Computed values

With r2SCAN, we obtain for Co₂FeTa (space group #123) a logarithmic derivative of the magnetic moment with respect to volume of 0.95 and a bulk modulus under hydrostatic loading of 235 GPa. Calculations on ScCoRu (space group Imma) with PBEsol yield a net spin moment of 0.0 μB/atom. With r2SCAN, we obtain for CoNa₂Se₂ (space group #72) a one-dimensional r.m.s. amplitude of vibration of sodium atoms at 298 K of 0.164 Å, a one-dimensional r.m.s. amplitude of vibration of cobalt atoms at 298 K of 0.122 Å and a one-dimensional r.m.s. amplitude of vibration of selenium atoms at 298 K of 0.131 Å. Calculations on Co₂O₄PdSi (space group #42) with r2SCANh yield a net spin moment of 0.8 μB/atom. With r2SCAN, we obtain for La₆PdZn₅ (space group #65) a calculated bandgap energy of 0.0 eV. Calculations on Ba₂Zn₃ (space group #64) with r2SCAN yield an interband imaginary permittivity ε″ at 0.5 eV of 70, an interband imaginary permittivity ε″ at 0.75 eV of 53, an interband imaginary permittivity ε″ at 1 eV of 44, an interband imaginary permittivity ε″ at 1.25 eV of 25, an interband imaginary permittivity ε″ at 1.5 eV of 18 and an interband imaginary permittivity ε″ at 2 eV of 15. With r2SCAN, we obtain for Au₅Ca₄Sn₃ (space group #8) a density of states at the Fermi level with spin-orbit coupling of 0.36 per eV per atom. Calculations on La₂O₉Si₃ (space group #12) with HSE06 yield a calculated bandgap energy of 6.4 eV. Calculations on amorphous Cu59B21Pd13Zr7 with r2SCAN (remark: a learned potential made the glass) yield a Kubo-Greenwood dc resistivity at T = 300 K of 151 micro-ohm cm. Calculations on K2MoO2S2 (space group C2/c) with r2SCAN+rVV10 yield an avg. on-site spring constant k of K of 35 N/m, an avg. on-site spring constant k of Mo of 748 N/m, an avg. on-site spring constant k of O of 249 N/m and an avg. on-site spring constant k of S of 137 N/m. With r2SCAN shifted to the HSE06 gap, we obtain for BaGd₂O₅Pd (space group #127) a refractive index perpendicular to the c axis at 589 nm of 2.21 and a refractive index n in the crystallographic c direction at λ = 589 nm of 2.29. Calculations on AlCoIrTa (space group #160) (-2% biaxial strain in the (110) plane) with HSE06 yield a net spin moment of 0.0 μB/atom. Calculations on Br₆CoPu (space group #12) with HSE06 yield a calculated bandgap energy of 2.0 eV. Calculations on InLaPt₂ (space group #38) with r2SCAN yield a La 5d orbital occupancy per atom of 2.1, an occupied La 5d band centre relative to EF of -3.64 eV, a La 4f orbital occupancy per atom of 0.3, an occupied La 4f band centre relative to EF of -2.61 eV, a Pt 5d orbital occupancy per atom of 9.0 and an occupied Pt 5d band centre relative to EF of -3.49 eV. With r2SCAN+rVV10, we obtain for Bi₄GaIn₇ (space group #12) a Re εr at 633 nm wavelength of -16 and an imaginary part of the relative permittivity at 633 nm of 22. Calculations on conduction electrons in In₂Te₃ (indium(III) telluride) (space group #44) with HSE06 with spin–orbit coupling yield a peak relaxation-time-normalized power factor at 300 K of 14 ×10¹⁰ W/(m K² s), a peak relaxation-time-normalized power factor at 600 K of 43 ×10¹⁰ W/(m K² s) and a peak relaxation-time-normalized power factor at 900 K of 75 ×10¹⁰ W/(m K² s).